| Crystal | Symmetry | Functional | Result |
|---|---|---|---|
| monoclinic GeO2 | C2 | DFT (r2SCAN) | electron Frohlich coupling 1.85; electron polaron binding 129 meV; electron polaron mass 0.69 m_e; hole Frohlich coupling 5.82; mean longitudinal polar phonon 68 meV |
| orthorhombic MgO6Pb2W | Pnma | DFT (r2SCAN) | electron Frohlich coupling 4.12; electron polaron binding 223 meV; hole Frohlich coupling 2.38; hole polaron binding 125 meV; hole polaron mass 1.1 m_e; mean longitudinal polar phonon 51 meV |
| Mg2TeS | R3m | r²SCAN+rVV10 and r²SCAN | electron Frohlich coupling 0.748; electron polaron binding 32 meV; electron polaron mass 0.30 m_e; hole Frohlich coupling 1.46; hole polaron binding 64 meV; hole polaron mass 1.4 m_e |
| Sc4N2Se3 | C2/m | DFT (r2SCAN) | electron Frohlich coupling 1.41; electron polaron binding 67 meV; electron polaron mass 1.1 m_e; mean longitudinal polar phonon 47 meV |
| monoclinic BiO3Sr | C2/m | DFT (r2SCAN) | electron Frohlich coupling 1.47; electron polaron binding 57 meV; electron polaron mass 0.45 m_e; hole Frohlich coupling 2.37; hole polaron binding 95 meV; hole polaron mass 1.5 m_e |
| anticotunnite Li2O | - | DFT (r2SCAN) | electron Frohlich coupling 3.23; electron polaron binding 272 meV; electron polaron mass 1.6 m_e; mean longitudinal polar phonon 81 meV |
| trigonal O24P6SSr10 | P-3 | DFT (r2SCAN) | electron Frohlich coupling 4.86; electron polaron binding 206 meV; electron polaron mass 3.2 m_e; hole Frohlich coupling 15.6; mean longitudinal polar phonon 40 meV |
| monoclinic Ca2MgO7Si2 | P2_1/c | DFT (r2SCAN) | electron Frohlich coupling 3.20; electron polaron binding 175 meV; electron polaron mass 0.93 m_e; hole Frohlich coupling 9.19; mean longitudinal polar phonon 52 meV |
| monoclinic BaC2F6O6S2 | C2/c | r²SCAN+rVV10 and r²SCAN | electron Frohlich coupling 7.77; hole Frohlich coupling 18.8; mean longitudinal polar phonon 36 meV |
| monoclinic C2La2N4O | C2/c | DFT (r2SCAN) | electron Frohlich coupling 3.30; electron polaron binding 184 meV; electron polaron mass 3.2 m_e; mean longitudinal polar phonon 53 meV |
| monoclinic Ba2Cu2S5Th | C2/m | DFT (r2SCAN) | electron Frohlich coupling 1.59; electron polaron binding 45 meV; electron polaron mass 0.82 m_e; hole Frohlich coupling 2.11; hole polaron binding 60 meV |
| orthorhombic O4Pr4Se3 | Amm2 | DFT (r2SCAN) | electron Frohlich coupling 1.42; electron polaron binding 52 meV; electron polaron mass 0.39 m_e; hole Frohlich coupling 2.04; hole polaron binding 70 meV; hole polaron mass 1.4 m_e |
| trigonal Al2Ge2O8Sr | P-3 | DFT (r2SCAN) | electron Frohlich coupling 2.62; electron polaron binding 148 meV; electron polaron mass 0.76 m_e; hole Frohlich coupling 11.9; mean longitudinal polar phonon 54 meV |
| dolomite-type B2BaO6Sn | - | DFT (r2SCAN) | electron Frohlich coupling 3.54; electron polaron binding 176 meV; electron polaron mass 1.5 m_e; hole Frohlich coupling 9.46; mean longitudinal polar phonon 48 meV |
| Pt2SnS6 | C2/m | r²SCAN+rVV10 and r²SCAN | electron Frohlich coupling 0.406; electron polaron binding 11 meV; electron polaron mass 0.65 m_e; mean longitudinal polar phonon 27 meV |
| monoclinic Cl6OSZr | P2_1/c | r²SCAN+rVV10 and r²SCAN | electron Frohlich coupling 6.26; mean longitudinal polar phonon 35 meV |
| orthorhombic CuLaSrTe3 | Cmcm | r²SCAN+rVV10 and r²SCAN | electron Frohlich coupling 1.52; electron polaron binding 27 meV; electron polaron mass 0.92 m_e; hole Frohlich coupling 1.45; hole polaron binding 26 meV; hole polaron mass 0.90 m_e |
| monoclinic Cl3Nd5O10Te2 | C2/m | DFT (r2SCAN) | electron Frohlich coupling 5.00; electron polaron binding 202 meV; mean longitudinal polar phonon 36 meV |
| LiBa2B5O10 | P21/m | DFT (r2SCAN) | electron Frohlich coupling 3.79; electron polaron binding 204 meV; electron polaron mass 1.9 m_e; hole Frohlich coupling 8.67; mean longitudinal polar phonon 51 meV |
| rhombohedral MgS | R3m | DFT (r2SCAN) | electron Frohlich coupling 0.900; electron polaron binding 49 meV; electron polaron mass 0.33 m_e; hole Frohlich coupling 2.23; hole polaron binding 123 meV; hole polaron mass 2.8 m_e |
| hexagonal AsKZn | P6_3/mmc | r²SCAN+rVV10 and r²SCAN | electron Frohlich coupling 0.322; electron polaron binding 7.4 meV; electron polaron mass 0.094 m_e; hole Frohlich coupling 0.644; hole polaron binding 15 meV |
| monoclinic CaGaO5Ta | C2/c | DFT (r2SCAN) | electron Frohlich coupling 3.01; electron polaron binding 210 meV; electron polaron mass 1.7 m_e; hole Frohlich coupling 5.44; hole polaron binding 392 meV; mean longitudinal polar phonon 66 meV |
| Zn2SiO4-III | Pnma | DFT (r2SCAN) | electron Frohlich coupling 1.65; electron polaron binding 110 meV; electron polaron mass 0.51 m_e; hole Frohlich coupling 3.78; hole polaron binding 262 meV; hole polaron mass 5.1 m_e |
| monoclinic LuNbO4 | C2/m | DFT (r2SCAN) | electron Frohlich coupling 3.77; electron polaron binding 249 meV; electron polaron mass 3.4 m_e; mean longitudinal polar phonon 63 meV |
| cubic Ir2S4Zn | Fd-3m | DFT (r2SCAN) | electron Frohlich coupling 0.147; electron polaron binding 3.3 meV; electron polaron mass 0.43 m_e; hole Frohlich coupling 0.283; hole polaron binding 6.5 meV; hole polaron mass 1.4 m_e |
| monoclinic B2Er2Na2O10Te | P2_1/c | DFT (r2SCAN) | electron Frohlich coupling 2.70; electron polaron binding 172 meV; electron polaron mass 1.2 m_e; hole Frohlich coupling 12.1; mean longitudinal polar phonon 61 meV |
| monoclinic ordered Sr3SbAs0.5P0.5 | P2_1/c | r²SCAN+rVV10 and r²SCAN | electron Frohlich coupling 1.18; electron polaron binding 19 meV; electron polaron mass 0.27 m_e; hole Frohlich coupling 2.05; hole polaron binding 35 meV; hole polaron mass 1.1 m_e |
| orthorhombic BaMgP2Sr | Cmc2_1 | r²SCAN+rVV10 and r²SCAN | electron Frohlich coupling 1.04; electron polaron binding 36 meV; electron polaron mass 0.64 m_e; hole Frohlich coupling 1.23; hole polaron binding 43 meV; hole polaron mass 0.87 m_e |
| BaMg2Sn2O7 | I4/mmm | DFT (r2SCAN) | electron Frohlich coupling 1.65; electron polaron binding 107 meV; electron polaron mass 0.44 m_e; hole Frohlich coupling 4.19; hole polaron binding 280 meV; mean longitudinal polar phonon 63 meV |
| trigonal BaO8PdV2 | P-3 | DFT (r2SCAN) | electron Frohlich coupling 4.47; electron polaron binding 230 meV; hole Frohlich coupling 3.23; hole polaron binding 166 meV; hole polaron mass 5.8 m_e; mean longitudinal polar phonon 49 meV |
| Er2OS2 | P21/c | DFT (r2SCAN) | electron Frohlich coupling 3.26; electron polaron binding 149 meV; electron polaron mass 5.6 m_e; hole Frohlich coupling 2.01; hole polaron binding 91 meV |
| SrCa3Hf4O12 | Pm | DFT (r2SCAN) | electron Frohlich coupling 2.78; electron polaron binding 206 meV; mean longitudinal polar phonon 71 meV |